Simulation summary

AM05 predicts that Co2RhAl3 [P4/mmm] has a unit-cell volume of 71.31 Å³, a number of atoms in the cell of 6 and a volume per atom of 11.89 Å³. PET-OMAD-S (machine-learned potential) predicts that LiIn₂AsTe₂ [I4̄m2] has a conventional cell volume (12 atoms) of 369.3 Å³. PBEsol predicts that W₂ZrSi₂ [I4/mmm] has a volume of the conventional unit cell (10 atoms) of 163.1 Å³. PET-OMat-S (machine-learned potential) gives NaCl-type AlAs a cell volume V (Z = 4) of 149.6 Å³.